CaReB4 (Cmmm)
functional: r2SCAN
shear modulus of elasticity: 189 GPa
Young's modulus of elasticity: 436 GPa

Sc₂Co₂Sn intermetallic (P4/mbm, tetragonal)
functional: r2SCAN
shear modulus of elasticity: 50 GPa
Young's modulus of elasticity: 129 GPa

TcPt₃ intermetallic (Pm3̄m, cubic)
functional: r2SCAN
shear modulus of elasticity: 89 GPa
Young's modulus of elasticity: 239 GPa

NaYMgF₆ (sodium yttrium magnesium fluoride) (P3, trigonal)
functional: r2SCAN
shear modulus of elasticity: 45 GPa
Young's modulus of elasticity: 116 GPa